First-principles data

Q: What does DFT (r2SCAN) give for hexagonal Ag2Bi3Pd (P63/mcm, hexagonal)?
A: The magnetic moment is 0.00 μB per formula unit.

Task: estimate the DFT (r2SCAN) result for tetragonal Cl4Np (I41/amd, tetragonal).
Answer: magnetic moment 3.0 μB per formula unit

Task: estimate the DFT (r2SCAN) result for orthorhombic BaInZn (Pnma, orthorhombic).
Answer: magnetic moment 0.00 μB per formula unit

Task: estimate the HISS result for rhombohedral Al4Co3 (R3m, rhombohedral) (remark: another spin order may be lower).
Answer: magnetic moment 5.17 μB per formula unit

Q: What does DFT-LDA give for trigonal SSe5Ti2V (P3m1, trigonal) (remark: another spin order may be lower)?
A: The magnetic moment is 1.01 μB per formula unit.

Task: estimate the vdW-DF-C09 result for tetragonal AlCo3Ti2 (P4/mmm, tetragonal) (remark: another spin order may be lower).
Answer: magnetic moment 1.51 μB per formula unit

Task: estimate the DFT (r2SCAN) result for tetragonal GeHgLi2Se4 (I-42m, tetragonal).
Answer: magnetic moment 0.00 μB per formula unit

Task: estimate the DFT (r2SCAN) result for DyCo4B (P6/mmm) (remark: 4f moments left out; the magnetic order is undecided).
Answer: magnetic moment 4.46 μB per formula unit

Task: estimate the DFT (r2SCAN) result for BaLaGe3 (I-42d).
Answer: magnetic moment 0.00 μB per formula unit

Q: What does DFT (r2SCAN) give for tetragonal CrLaRuSi2 (I-4m2, tetragonal) (remark: another spin order may be lower)?
A: The magnetic moment is 2.35 μB per formula unit.

Task: estimate the DFT (PBEsol) result for tetragonal Cd2Fe3Tl (P4/mmm, tetragonal) (remark: another spin order may be lower).
Answer: magnetic moment 7.77 μB per formula unit

Q: What does DFT (r2SCAN) give for monoclinic Ni2Sc5 (C2/c, monoclinic)?
A: The magnetic moment is 0.00 μB per formula unit.